Calculated properties

| Formula | Space group | System | Functional | Remark | Result |
|---|---|---|---|---|---|
| Na₂FeRuO₆ | No. 148 | - | r²SCAN+SOC | - | DOS within ~0.2 eV of EF 0.448 states/eV per atom; largest on-site spin moment 2.781 μ_B; largest orbital moment magnitude on any atom 0.038 μ_B |
| Sc₂TlC | No. 194 | - | DFT (PBEsol) | - | incompressibility 90 GPa |
| Mg(OH)2 on BiClTe | - | - | r²SCAN+rVV10 | - | interface binding energy 11.8 meV/Å²; van der Waals gap 2.60 Å |
| VCuCd₂ | No. 123 | - | r2SCAN meta-GGA | not the ground state | DOS within ~0.2 eV of EF 0.523 states/eV per atom; average vF 4.984 10⁵ m/s; spin polarization near EF 10.12 %; largest on-site spin moment 2.525 μ_B |
| AlP(110) [F4̄3m]/Si₃Ge(112) [P4̄m2] [diamond structure (110)] stack | - | - | r²SCAN+rVV10 with dielectric-dependent hybrid r²SCAN band edges | not checked against measurements | valence band offset Ev(AlP) − Ev(Si₃Ge) -1.54 eV; conduction band offset Ec(AlP) − Ec(Si₃Ge) 0.21 eV |
| Ti8PdSi2Sb4 | I-42m | - | r2SCAN meta-GGA | - | density of states at the Fermi level 0.79 per eV per atom |
| IrO2 | P42/mnm | (101) surface | r2SCAN meta-GGA | - | surface energy γ 2.0 J m-2 |
| RbCuCl3 | Pbcn | - | r²SCAN+U+rVV10 | - | size of the Cu NMR quadrupolar coupling CQ 83.9 MHz; highest zero-field quadrupole resonance frequency of the Cu nuclei 42.6 MHz |
| CaCdOS | No. 186 | - | MACE-MPA-0+D3(BJ) (machine-learned potential) | - | frequency of the lowest Γ-point optical mode (negative values denote imaginary frequencies) 44.57 cm⁻¹ |
| LaAgOTe | No. 129 | Hᵢ defect, in the growth that favours it most | r²SCAN with HSE06 band edges | further charges may be stable | ΔEf(q = +1) with the Fermi energy at the VBM 1.04 eV; ΔEf(q = -1) with the Fermi energy at the VBM 3.12 eV |
| TaPd2 | Immm | +3.6% biaxial strain in the (001) plane | PET-OMat-S (machine-learned potential) | without LO-TO splitting | top zone-centre optical mode 200 cm⁻¹ |
| CsKMg₂P₂ | No. 99 | - | vdW-DF2 | - | calculated bandgap 1.1 eV |
| Hf₃CO₂ | No. 71 | +2% biaxial strain in the (001) plane, other dimensions held | CHGNet 0.3.0 (machine-learned potential) | - | frequency of the lowest Γ-point optical mode (negative values denote imaginary frequencies) -177.8 cm⁻¹ |
| NaLiHgO₂ | No. 129 | - | AFQMC on cohesion (with the RPA's size correction) | - | auxiliary-field QMC cohesive energy E_coh 3.08 eV atom⁻¹; proportion of the cohesion energy arising from correlation effects 50 % |
| hexagonal FeGe | - | - | PBEsol+DMFT at 600 K with a fixed double counting | - | smaller of the magnetic-ion shares of the valence and conduction band edge states in DMFT, taken as 0 when no gap exists or a wide band sets it 0.00 %; site-averaged persistent magnetic moment μ_Fe in DMFT 1.19 μ_B |
| AgAlTeSe | No. 24 | N_Te defect | HSE06 hybrid DFT | - | trap level Et − Ev (0/−) 0.10 eV; trap depth Ec − Et (0/−) 1.97 eV |